First-principles data

| crystal | symmetry | functional | remark | result |
|---|---|---|---|---|
| neodymium tantalum oxide (Nd<sub>3</sub>TaO<sub>7</sub>) | C222<sub>1</sub> | DFT-r2SCAN | 4f moments left out | net magnetization 0.00 μB per atom |
| SrPbBr<sub>2</sub>F<sub>2</sub> | P4mm | DFT-r2SCAN | - | E_above_hull 30 meV/atom; atomisation energy per atom 4.13 eV/atom; density 6.13 g cm⁻³; ΔH<sub>f</sub> (incl. SOC) -2.565 eV/atom |